HSE06 with spin–orbit coupling run on AlGeS (R-3m) finished: σ_aa/τ at zero doping and T = 600 K = 0.0073 ×10¹⁸ per Ω m s, σ_aa/τ at zero doping and T = 900 K = 0.15 ×10¹⁸ per Ω m s, c-axis electrical conductivity per relaxation time σ/τ of the undoped material at 600 K = 0.0012 ×10¹⁸ per Ω m s, c-axis electrical conductivity per relaxation time σ/τ of the undoped material at 900 K = 0.024 ×10¹⁸ per Ω m s
HSE06 hybrid DFT run on α-W2HfO8, vanadium on the Hf site finished: ε(+/0) − E_v = 1.72 eV, E_c − ε(+/0) = 3.71 eV, ε(0/-) − E_v = 2.75 eV, E_c − ε(0/-) = 2.69 eV, ε(-/2-) − E_v = 4.70 eV, E_c − ε(-/2-) = 0.74 eV
r²SCAN+rVV10 run on Hf(10-10)–monolayer SnSe interface (remark: the sheet didn't stay whole) finished: unrelaxed work of separation W_sep = 4.133 J m⁻², work function Φ of the contact = 3.920 eV, change in E_vac after adding the 2D layer = 1.092 eV
DFT (PBEsol) run on HgCd2SeTe2 (P3m1), point defect Zn_Hg (next to 4 Te), 12.5% Zn finished: computed ε(lowest unoccupied) − ε(highest occupied) = 0.000 eV
r2SCAN meta-GGA run on Al2Ni5Ti (I4/mmm) finished: V_zz(Ti) = -0.09 ×10²¹ V/m², titanium electric field gradient (EFG) asymmetry parameter = 0.00, magnitude of C_Q(Ti) = 0.567 MHz, Ti NQR frequency ν_NQR (highest line) = 0.122 MHz, V_zz(Al) = -0.64 ×10²¹ V/m², aluminum electric field gradient (EFG) asymmetry parameter = 0.00
BEEF-vdW run on BeCs4P2 (R-3m) finished: atomic volume = 42.8 Å³ per atom
HSE03 run on Fe2PtPd (P2/m), Ni substituting for Pt, 1 in 8 finished: density of states N(E) averaged over approximately E_F ± 0.4 eV = 0.442 states/eV per atom, spin polarization ratio near the Fermi energy = -56.86 %, total spin magnetic moment of the cell = 58.06 Bohr magnetons, largest on-site spin moment = 3.434 Bohr magnetons
r2SCAN meta-GGA run on interface between MgCu2 and ZnS(110) finished: interfacial energy = -0.34 J m⁻²
r²SCAN+rVV10 run on In–Ga–Zn–Sn–O glass (15.8 at.% In, 12.2 at.% Ga, 7.7 at.% Zn, 4.9 at.% Sn and 59.4 at.% O) (remark: a learned potential made the glass) finished: mass density ρ_m = 6.212 g/cm^3, elastic modulus = 108.330 GPa, avg. CN of cations = 5.168, bond length averaged over all bonds = 2.052 Å, formation energy per atom (E_form) = -1.816 eV/atom
r2SCAN meta-GGA run on Hf2Zr2C2SeS (P-6m2), P-6m2 order with 32% unlike pairs finished: density of states N(E) averaged over approximately E_F ± 0.4 eV = 0.205 states/eV per atom
r²SCAN+rVV10 run on rock-salt MgO(100)/cubic PbSe(100) finished: work per unit area to separate the interface into two free surfaces = 0.486 J m⁻², shortest interatomic distance across the interface = 3.06 Å, interface dipole = 0.0792 eV
r²SCAN with spin–orbit coupling run on InCo2Nb2Sb (I-42d) (remark: The undoped crystal's own electrons and holes change the coefficient by 10 μV/K or more up to 10¹⁹ per cm³ at 900 K, and the second set's often at heavier doping and lower temperature too. Those values hang on the gap, and on giving electrons and holes the same relaxation time. HSE06 gives these bands a gap of 0.89 eV) finished: intrinsic charge-carrier density (n_i, 600 K) = 6.7e+16 cm^-3, intrinsic charge-carrier density (n_i, 900 K) = 2.1e+18 cm^-3